compound; space group; functional; result
HfZr₂B₂C₂; R3̄m, #166; r2SCAN; "cell volume (hexagonal axes) 246.3 Å³; number of atoms in the cell 21"
Ti₃In; P4/mmm, #123; optB88-vdW; "unit cell volume 72.22 Å³; number of formula units Z 1"